Simulation summary

formula; space group; experiment; functional; result
LaAu₅; P6/mmm; -; r2SCAN; "ρ_calc 14.74 g/cm3; E_coh 4.00 eV per atom; total DOS at the Fermi energy 0.41 per eV per atom"
Bi₂O₃; Fd3̄m; "Bi2O3 (P21/c): cohesive energy = 1735.6 kJ/mol (298 K, enthalpy of atomisation at 298.15 K); Bi2O3 (α (bismite), P21/c): density = 9.371 g/cm³ (298 K, X-ray density)"; PBE; "ρ_calc 8.13 g/cm3; energy above the convex hull of competing phases 54 meV atom⁻¹; E_coh 4.02 eV per atom"